Simulation summary

## Te2Se (space group R3m, no. 160)
r2SCAN+rVV10 results
calculated least direct gap: 0.83 eV
calculated band gap with spin-orbit coupling: 0.32 eV

## Y3NiZn3Ge2 (space group P-62m, no. 189)
r2SCAN meta-GGA results
electrons per atom (filled shells, Y 4d): 2.3
band centre from the Fermi level (filled shells, Y 4d): -2.26 eV
electrons per atom (filled shells, Ni 3d): 8.9
band centre from the Fermi level (filled shells, Ni 3d): -1.62 eV
electrons per atom (filled shells, Zn 3d): 9.9
band centre from the Fermi level (filled shells, Zn 3d): -7.21 eV

## Ti2Ge3Si (space group Pmma, no. 51)
r2SCAN meta-GGA results
mean linear thermal expansion (1000 K): 11.9 ppm/K
mean linear thermal expansion (1300 K): 12.0 ppm/K

## Cs3ScNp2S6 (space group C2/m, no. 12)
r2SCAN+rVV10 results
hole mass (along b): 0.96 m_e
hole mass (along a): 0.96 m_e